Calculated properties

1. Sr3InP (space group C2/m): r2SCAN+rVV10 reflectance (450 nm) 37 %, reflectance (550 nm) 41 %, reflectance (633 nm) 41 %, reflectance (650 nm) 41 %
2. TiRuC (space group P-62m): DFT (r2SCAN) reflectance (450 nm) 52 %, reflectance (550 nm) 55 %, reflectance (633 nm) 54 %, reflectance (650 nm) 53 %
3. Ba2In4Ga3Ge (space group P-4m2): DFT (r2SCAN) reflectance (450 nm) 61 %, reflectance (550 nm) 58 %, reflectance (633 nm) 59 %, reflectance (650 nm) 58 %